YbCs2F4 [I4/mmm, No. 139]; r2SCAN (remark: the magnetic order is undecided); magnetization M: 0.01 μ_B/atom